Computed values

Pd6Au5Sn (space group Immm) was studied in r2SCAN meta-GGA, where its 450 nm reflectance equals 53 %, its 550 nm reflectance equals 60 %, its 633 nm reflectance equals 63 % and its 650 nm reflectance equals 64 %.
Within r2SCAN meta-GGA, MnCo4Ga3 (space group Pmmm) is found to have a 450 nm reflectance of 48 %, a 550 nm reflectance of 47 %, a 633 nm reflectance of 48 % and a 650 nm reflectance of 48 %.
BiLa5Te4 (space group #139) was studied in r²SCAN+rVV10, where its 450 nm reflectance equals 22 %, its 550 nm reflectance equals 22 %, its 633 nm reflectance equals 24 % and its 650 nm reflectance equals 24 %.
NiCuSi (space group P63/mmc) was studied in r2SCAN meta-GGA, where its 450 nm reflectance equals 50 %, its 550 nm reflectance equals 53 %, its 633 nm reflectance equals 48 % and its 650 nm reflectance equals 47 %.
Within r2SCAN meta-GGA, Sr2Rh2Zn15 (space group R-3m) is found to have a 450 nm reflectance of 62 %, a 550 nm reflectance of 64 %, a 633 nm reflectance of 67 % and a 650 nm reflectance of 67 %.
AlSrZn (space group #187) was studied in r2SCAN meta-GGA, where its 450 nm reflectance equals 29 %, its 550 nm reflectance equals 53 %, its 633 nm reflectance equals 68 % and its 650 nm reflectance equals 71 %.
Nb2Ta9 (space group #12) was studied in r2SCAN meta-GGA, where its 450 nm reflectance equals 44 %, its 550 nm reflectance equals 37 %, its 633 nm reflectance equals 52 % and its 650 nm reflectance equals 58 %.
ScNb3C4 (space group Cmmm) was studied in r2SCAN meta-GGA, where its 450 nm reflectance equals 43 %, its 550 nm reflectance equals 38 %, its 633 nm reflectance equals 34 % and its 650 nm reflectance equals 33 %.
Si11Y8 (space group #44) was studied in r2SCAN meta-GGA, where its 450 nm reflectance equals 45 %, its 550 nm reflectance equals 53 %, its 633 nm reflectance equals 57 % and its 650 nm reflectance equals 57 %.
AgCaPtSr (space group #38) was studied in r2SCAN meta-GGA, where its 450 nm reflectance equals 45 %, its 550 nm reflectance equals 47 %, its 633 nm reflectance equals 54 % and its 650 nm reflectance equals 53 %.
Within r2SCAN meta-GGA, Sr2MgGeN (space group P4/mmm) is found to have a 450 nm reflectance of 39 %, a 550 nm reflectance of 32 %, a 633 nm reflectance of 31 % and a 650 nm reflectance of 33 %.
Within r2SCAN meta-GGA, MoNbNi6 (space group #25) is found to have a 450 nm reflectance of 65 %, a 550 nm reflectance of 61 %, a 633 nm reflectance of 62 % and a 650 nm reflectance of 61 %.
Sc4AuZn3 (space group P4/mmm) was studied in r2SCAN meta-GGA, where its 450 nm reflectance equals 42 %, its 550 nm reflectance equals 46 %, its 633 nm reflectance equals 49 % and its 650 nm reflectance equals 50 %.
Sc3IrO (space group R-3c) was studied in r2SCAN meta-GGA, where its 450 nm reflectance equals 42 %, its 550 nm reflectance equals 37 %, its 633 nm reflectance equals 37 % and its 650 nm reflectance equals 37 %.
Within r2SCAN meta-GGA, CuMg2Pt3 (space group #65) is found to have a 450 nm reflectance of 55 %, a 550 nm reflectance of 57 %, a 633 nm reflectance of 58 % and a 650 nm reflectance of 59 %.
Within r2SCAN meta-GGA, IrLa2PdSi4 (space group #38) is found to have a 450 nm reflectance of 43 %, a 550 nm reflectance of 47 %, a 633 nm reflectance of 50 % and a 650 nm reflectance of 50 %.
Within r2SCAN meta-GGA, Cu2Pt8Sn (space group #12) is found to have a 450 nm reflectance of 61 %, a 550 nm reflectance of 66 %, a 633 nm reflectance of 69 % and a 650 nm reflectance of 69 %.
MnRu4Zr5 (space group #123) was studied in r2SCAN meta-GGA, where its 450 nm reflectance equals 47 %, its 550 nm reflectance equals 51 %, its 633 nm reflectance equals 54 % and its 650 nm reflectance equals 54 %.
Ru2Sc3Si4 (space group #12) was studied in r2SCAN meta-GGA, where its 450 nm reflectance equals 47 %, its 550 nm reflectance equals 48 %, its 633 nm reflectance equals 48 % and its 650 nm reflectance equals 48 %.
AuGa3Ge2La3 (space group #189) was studied in r2SCAN meta-GGA, where its 450 nm reflectance equals 57 %, its 550 nm reflectance equals 60 %, its 633 nm reflectance equals 58 % and its 650 nm reflectance equals 58 %.
Within r2SCAN meta-GGA, N6NbSc3Zr2 (space group #12) is found to have a 450 nm reflectance of 17 %, a 550 nm reflectance of 63 %, a 633 nm reflectance of 76 % and a 650 nm reflectance of 77 %.